1. SnNbS₂ [P6₃/mmc, #194]: PBEsol+SOC ρ(300 K) 29.0 micro-ohm cm
2. WTi₂C₃ [Cm, #8], using the WMo₂C₃ cell parameters: PBEsol (remark: doubtful) ρ(300 K) 156.3 micro-ohm cm
3. ScAg₄ [I4/m, #87]: r2SCAN ρ(300 K) 9.8 micro-ohm cm
4. BaIn [Cmcm]: r2SCAN ρ(300 K) 67.0 micro-ohm cm
5. HfMoP [P-62m]: PBEsol ρ(300 K) 43.8 micro-ohm cm
6. BaTiRuAs₂ [I-4m2, #119]: r2SCAN ρ(300 K) 51.5 micro-ohm cm
7. HfZr₂Ag [P4/mmm, #123]: PBEsol ρ(300 K) 32.9 micro-ohm cm
8. HfTa₂W₃ [P-3m1, #164], using the TiTa₂W₃ cell parameters: PBEsol ρ(300 K) 13.3 micro-ohm cm
9. ScAu₂Zn [P4/mmm, #123]: PBEsol ρ(300 K) 17.1 micro-ohm cm
10. Zr2TiZn [P42/mmc]: r2SCAN ρ(300 K) 53.4 micro-ohm cm
11. Dy₂HfRu₃ [P4/mmm, #123]: r2SCAN ρ(300 K) 6.0 micro-ohm cm
12. MgPt6Ga [P4/mmm]: r2SCAN ρ(300 K) 23.0 micro-ohm cm
13. ErNiAl4 [Cmcm]: r2SCAN ρ(300 K) 18.0 micro-ohm cm
14. Li₂AgAl [F-43m, #216]: r2SCAN ρ(300 K) 6.8 micro-ohm cm
15. D022 HfGa3 [I4/mmm]: PBEsol+SOC ρ(300 K) 12.0 micro-ohm cm
16. Ca₂AlO₄ [I4/mmm, #139]: PBEsol ρ(300 K) 80.6 micro-ohm cm
17. TiCoAl [I4mm, #107], -1.5% uniaxial deformation along [001], cell otherwise fixed: r2SCAN ρ(300 K) 49.0 micro-ohm cm